Simulation summary

formula & symmetry & theory & static k value \\
\hline
monoclinic Ag2Al2SeS3 & C2, #5 & PBEsol & 8.7 \\